Computed values

Mg-Co-Ga compound Mg₁₄CoGa [Amm2, No. 38] / r²SCAN / EFG tensor eigenvalue Vzz for Co -1.91 ×10²¹ V/m² / EFG asymmetry parameter η at the Co site 0.40 / magnitude of the Co quadrupole coupling constant 19.3 MHz / highest NQR transition frequency for Co 4.08 MHz / EFG tensor eigenvalue Vzz for Ga -0.96 ×10²¹ V/m² / EFG asymmetry parameter η at the Ga site 0.97
carbon(110) [Fd3̄m] deposited on CaZn₂As₂(0001) [P3̄m1] / r2SCAN+rVV10 / smallest cross-interface atomic separation 2.05 Å
HfZr2C3 [P3m1] / HSE / computed Eg^dir 0.888 eV
lutetium yttrium oxide Lu₅Y₁₁O₂₄ [P1, No. 1] / r²SCAN / powder d_eff 0.09 pm/V / largest nonlinear optical coefficient d with fundamental and second harmonic polarised in the same direction 0.14 pm/V / Miller δ 0.004 pm/V
titanium tantalum chromium nitride Ti₄Ta₃CrN₆ [C2/m, No. 12] / GGA-PBEsol / ΔEf -1.4 eV/atom
wolframite-type ScTaO4 [P2/c], Ta on Sc's site / DD-RSH-CAM / E(2+/+) - E_VBM 5.12 eV / E_CBM - E(2+/+) 1.95 eV / E(+/0) - E_VBM 5.71 eV / E_CBM - E(+/0) 1.37 eV / E(0/−) - E_VBM 6.36 eV / E_CBM - E(0/−) 0.72 eV
Hf-Mo-Ir compound Hf₂MoIr [Fm3̄m, No. 225] / r²SCAN / unscreened Drude plasma energy 5.47 eV / lowest plasmon excitation energy 14.29 eV / solar absorptance of an opaque sample 44 % / VLT (10 nm film) 22 % / mean imaginary dielectric constant ε₂ due to interband transitions at wavelengths of 800 to 2500 nm 23
ErCuGe [P63mc], (0001) surface, ending in half a plane of Er over Cu / r²SCAN / work function Φ 2.4 eV
Tl₃PuSb₂Se₆ [C2/m, No. 12] / r2SCAN+rVV10 / E_hull 7 meV atom⁻¹ / atomisation energy per atom 3.43 eV/atom / crystallographic density Dx 7.55 g/cm³
Ba-Pd-In compound BaPd₂In [R3̄m, No. 166] / r²SCAN / DOS at the Fermi level 0.50 per eV per atom
SnCGeSi₅ [Pmm2, No. 25], [001]–[010] shear strain: +4.5% / HSE / frequency of the lowest Γ-point optical mode (negative values denote imaginary frequencies) 72.96 cm-1
La8Ir3 [R-3] / r²SCAN / spectral position of the reflectivity minimum 480 nm / dip reflectance 39 %